Calculated properties

r2SCAN run on TaRu (space group Cmmm) finished: unit-cell volume (Z = 4) = 125.9 Å³
r2SCAN run on O4 Rh1 W1 (space group Cmmm) finished: volume of the unit cell = 130.9 Å³, number of atoms in the cell = 12, volume per atom = 10.91 Å³